Calculated properties

Task: estimate the DFT (r2SCAN) result for Ni3PdGe4 [Pm].
Answer: imaginary part of the interband dielectric function at 0.5 eV 46, imaginary part of the interband dielectric function at 0.75 eV 27, imaginary part of the interband dielectric function at 1 eV 22, imaginary part of the interband dielectric function at 1.25 eV 23, imaginary part of the interband dielectric function at 1.5 eV 24 and imaginary part of the interband dielectric function at 2 eV 23

Task: estimate the r2SCAN+rVV10 result for Sr2CaGaO [P4/mmm].
Answer: imaginary part of the interband dielectric function at 0.5 eV 8.0, imaginary part of the interband dielectric function at 0.75 eV 7.4, imaginary part of the interband dielectric function at 1 eV 7.4, imaginary part of the interband dielectric function at 1.25 eV 8.8, imaginary part of the interband dielectric function at 1.5 eV 10 and imaginary part of the interband dielectric function at 2 eV 9.7

Task: estimate the DFT (r2SCAN) result for Ca4Pd3Ag2 [C2/m].
Answer: imaginary part of the interband dielectric function at 0.5 eV 44, imaginary part of the interband dielectric function at 0.75 eV 27, imaginary part of the interband dielectric function at 1 eV 25, imaginary part of the interband dielectric function at 1.25 eV 26, imaginary part of the interband dielectric function at 1.5 eV 18 and imaginary part of the interband dielectric function at 2 eV 10

Q: What does DFT (r2SCAN) give for Sc4RhZnGa2 [R-3m]?
A: The imaginary part of the interband dielectric function at 3 eV is 14 and the imaginary part of the interband dielectric function at 5 eV is 8.7.

Q: What does DFT (r2SCAN) give for LuBe13 [Fm-3c]?
A: The imaginary part of the interband dielectric function at 0.5 eV is 57, the imaginary part of the interband dielectric function at 0.75 eV is 19, the imaginary part of the interband dielectric function at 1 eV is 13, the imaginary part of the interband dielectric function at 1.25 eV is 15, the imaginary part of the interband dielectric function at 1.5 eV is 14 and the imaginary part of the interband dielectric function at 2 eV is 18.

Q: What does DFT (r2SCAN) give for Cu3Au4Al2 [C2/m]?
A: The imaginary part of the interband dielectric function at 0.5 eV is 109, the imaginary part of the interband dielectric function at 0.75 eV is 69, the imaginary part of the interband dielectric function at 1 eV is 33, the imaginary part of the interband dielectric function at 1.25 eV is 17, the imaginary part of the interband dielectric function at 1.5 eV is 12 and the imaginary part of the interband dielectric function at 2 eV is 10.

Q: What does DFT (r2SCAN) give for Y3TaPt12 [P4/mmm]?
A: The imaginary part of the interband dielectric function at 3 eV is 22 and the imaginary part of the interband dielectric function at 5 eV is 10.

Q: What does DFT (r2SCAN) give for LaMg3Pt [P21/m]?
A: The imaginary part of the interband dielectric function at 0.5 eV is 80, the imaginary part of the interband dielectric function at 0.75 eV is 59, the imaginary part of the interband dielectric function at 1 eV is 48, the imaginary part of the interband dielectric function at 1.25 eV is 33, the imaginary part of the interband dielectric function at 1.5 eV is 26 and the imaginary part of the interband dielectric function at 2 eV is 16.

Task: estimate the DFT (r2SCAN) result for Y2FeNiC [P4/mmm].
Answer: imaginary part of the interband dielectric function at 3 eV 10 and imaginary part of the interband dielectric function at 5 eV 5.1

Task: estimate the r2SCAN+rVV10 result for Ni2PdTe6 [P-31m].
Answer: imaginary part of the interband dielectric function at 3 eV 7.5 and imaginary part of the interband dielectric function at 5 eV 4.3

Task: estimate the DFT (r2SCAN) result for Cu3Au8In2 [Cmmm].
Answer: imaginary part of the interband dielectric function at 0.5 eV 79, imaginary part of the interband dielectric function at 0.75 eV 62, imaginary part of the interband dielectric function at 1 eV 48, imaginary part of the interband dielectric function at 1.25 eV 28, imaginary part of the interband dielectric function at 1.5 eV 18 and imaginary part of the interband dielectric function at 2 eV 7.8

Q: What does DFT (r2SCAN) give for HfRh6Al5 [Cmmm]?
A: The imaginary part of the interband dielectric function at 3 eV is 13 and the imaginary part of the interband dielectric function at 5 eV is 8.2.

Q: What does DFT (r2SCAN) give for MgPd6Cu5 [Immm]?
A: The imaginary part of the interband dielectric function at 0.5 eV is 19, the imaginary part of the interband dielectric function at 0.75 eV is 20, the imaginary part of the interband dielectric function at 1 eV is 19, the imaginary part of the interband dielectric function at 1.25 eV is 29, the imaginary part of the interband dielectric function at 1.5 eV is 30 and the imaginary part of the interband dielectric function at 2 eV is 20.

Q: What does DFT (r2SCAN) give for Ca3Zn8Sn3 [Immm]?
A: The imaginary part of the interband dielectric function at 3 eV is 14 and the imaginary part of the interband dielectric function at 5 eV is 4.8.

Q: What does DFT (r2SCAN) give for Ag4InGa4 [P42/nmc]?
A: The imaginary part of the interband dielectric function at 3 eV is 11 and the imaginary part of the interband dielectric function at 5 eV is 3.5.

Task: estimate the DFT (r2SCAN) result for RuRh2Au [P4/mmm].
Answer: imaginary part of the interband dielectric function at 3 eV 17 and imaginary part of the interband dielectric function at 5 eV 4.8